Computed values

1. AlGaO3 (#62): DFT-PBEsol energy at which optical absorption first reaches 10 per micrometre 4.175 eV, spectral reflectance at 589 nm 12.70 %, n(589 nm) 2.107, Im(ñ) at 589 nm 0.000, n(193 nm) 2.344, Im(ñ) at 193 nm 0.680
2. ordered Mg0.8Zn0.2Se (#166): DFT-HSE06 energy at which optical absorption first reaches 10 per micrometre 3.741 eV, spectral reflectance at 589 nm 20.62 %, n(589 nm) 2.664, Im(ñ) at 589 nm 0.000, n(193 nm) 2.631, Im(ñ) at 193 nm 2.583
3. Al4AsGa2P5 (#156), -1.5% (0001) biaxial strain: DFT-HSE06 energy at which optical absorption first reaches 10 per micrometre 3.863 eV, spectral reflectance at 589 nm 24.00 %, n(589 nm) 2.921, Im(ñ) at 589 nm 0.000, n(193 nm) 2.282, Im(ñ) at 193 nm 2.940
4. Cd2Cs2LaS6Sc (#38), (2,2) superlattice: DFT-HSE06 energy at which optical absorption first reaches 10 per micrometre 3.833 eV, spectral reflectance at 589 nm 14.97 %, n(589 nm) 2.262, Im(ñ) at 589 nm 0.000, n(193 nm) 2.103, Im(ñ) at 193 nm 1.244